First-principles data

crystal & symmetry & theory & remark & result & lab value \\
\hline
Sc$_4$Sb$_3$As & Pm$\bar{3}$m & PBEsol & doubtful: differences from other cells or methods may come from unequal k-meshes, smearings or other settings & isobaric heat capacity at room temperature 191.84 J/(mol K); third-law entropy at 298.15 K 274.56 J/(mol K) & - \\
AgLaF$_4$ & P4/mmm & PBEsol & - & isobaric heat capacity at room temperature 142.68 J/(mol K); third-law entropy at 298.15 K 193.68 J/(mol K); n$_∞$ (orientational average) 1.677; birefringence Δn (n$_e$ − n$_o$) -0.018 & - \\
RbScSe2 & R-3m & PBEsol & - & isobaric heat capacity at room temperature 97.88 J/(mol K); third-law entropy at 298.15 K 155.20 J/(mol K); n$_∞$ (orientational average) 2.596 & - \\
MgSiO$_3$ (magnesium metasilicate) & R32 & PBEsol & - & isobaric heat capacity at room temperature 81.00 J/(mol K); third-law entropy at 298.15 K 54.50 J/(mol K); n$_∞$ (orientational average) 1.806; birefringence Δn (n$_e$ − n$_o$) 0.010 & MgSiO3 (enstatite, Pbca): size of the birefringence = 0.009 (single crystal, at 589 nm, natural mineral, gamma minus alpha); MgSiO3 (orthoenstatite, Pbca): heat capacity = 82.2 J/(mol K) (298 K, from fit to calorimetric data, calorimetry); MgSiO3 (phase not stated): standard entropy = 67.7 J/(mol K), refractive index = 1.65 (at 589 nm) \\
RuGe & Pm-3m & PBEsol & - & isobaric heat capacity at room temperature 47.62 J/(mol K); third-law entropy at 298.15 K 60.70 J/(mol K) & - \\
InPO$_4$ (indium(III) phosphate) & I4$_1$/amd & PBEsol & - & isobaric heat capacity at room temperature 102.66 J/(mol K); third-law entropy at 298.15 K 101.82 J/(mol K); n$_∞$ (orientational average) 1.864; birefringence Δn (n$_e$ − n$_o$) 0.072 & InPO4 (orthorhombic, Cmcm): refractive index = 1.608 (least principal value) \\
CaAl2S4 & I422 & PBEsol & - & isobaric heat capacity at room temperature 154.00 J/(mol K); third-law entropy at 298.15 K 185.71 J/(mol K); n$_∞$ (orientational average) 2.297; birefringence Δn (n$_e$ − n$_o$) 0.131 & - \\
alpha-tin (Sn) & Fd$\bar{3}$m & r2SCAN & - & isobaric heat capacity at room temperature 24.20 J/(mol K); third-law entropy at 298.15 K 42.95 J/(mol K) & heat capacity = 25.9 J/(mol K) (grey, 298 K), standard entropy = 44.14 J/(mol K) (grey, 298 K) \\
ZrPtIn & F-43m & r2SCAN & doubtful: the average over energy may be far from the value at the Fermi level itself, and can even change the other way & isobaric heat capacity at room temperature 76.35 J/(mol K); third-law entropy at 298.15 K 122.49 J/(mol K) & - \\
Pd (palladium) & Fm$\bar{3}$m & PBEsol & doubtful: the average over energy may be far from the value at the Fermi level itself, and can even change the other way & isobaric heat capacity at room temperature 25.60 J/(mol K); third-law entropy at 298.15 K 36.01 J/(mol K) & heat capacity = 25.8 J/(mol K) (fcc, 273 K), standard entropy = 37.71 J/(mol K) (298 K) \\
rhombohedral germanium monoselenide (GeSe) & R3m & PBEsol & - & isobaric heat capacity at room temperature 49.14 J/(mol K); third-law entropy at 298.15 K 81.96 J/(mol K) & GeSe (Pnma): heat capacity = 49.9 J/(mol K) (298 K), standard entropy = 78.241 J/(mol K) (298 K) \\
AgScS$_2$ & P3m1 & PET-OMAD-S (machine-learned potential) & doubtful: the result may have an error that comes from the set-up or the analysis & isobaric heat capacity at room temperature 93.08 J/(mol K) & - \\
CaAl$_2$C$_2$ & P$\bar{3}$m1 & PBEsol & - & isobaric heat capacity at room temperature 91.50 J/(mol K); third-law entropy at 298.15 K 73.25 J/(mol K); n$_∞$ (orientational average) 3.018 & - \\
BeO & F-43m & PBEsol & - & isobaric heat capacity at room temperature 25.70 J/(mol K); third-law entropy at 298.15 K 14.006 J/(mol K) & BeO (hexagonal, P63mc): standard entropy = 3.37 cal/(mol K); BeO (wurtzite, P63mc): heat capacity = 26.16 J/(mol K) (ceramic) \\
CaMgSe$_2$ & R$\bar{3}$m & PBEsol & - & isobaric heat capacity at room temperature 96.72 J/(mol K); third-law entropy at 298.15 K 135.96 J/(mol K); n$_∞$ (orientational average) 2.498; birefringence Δn (n$_e$ − n$_o$) 0.011 & - \\
Al$_2$Se$_5$ & I4/m & PBEsol & - & isobaric heat capacity at room temperature 162.05 J/(mol K); third-law entropy at 298.15 K 239.89 J/(mol K); n$_∞$ (orientational average) 3.200 & - \\
MgAgSb (magnesium silver antimonide) & F$\bar{4}$3m & r2SCAN & - & isobaric heat capacity at room temperature 74.64 J/(mol K); third-law entropy at 298.15 K 119.61 J/(mol K) & - \\
ordered LiBa$_{0.5}$Sr$_{0.5}$P & Imm2 & PBEsol & - & isobaric heat capacity at room temperature 68.70 J/(mol K); third-law entropy at 298.15 K 93.42 J/(mol K) & - \\
CsCl-type IrGa & Pm$\bar{3}$m & r2SCAN & doubtful: the result may have an error that comes from the set-up or the analysis & isobaric heat capacity at room temperature 48.56 J/(mol K); third-law entropy at 298.15 K 69.98 J/(mol K) & - \\
Ge$_2$TeSe & Pm & PBEsol & - & isobaric heat capacity at room temperature 98.52 J/(mol K); third-law entropy at 298.15 K 171.92 J/(mol K) & - \\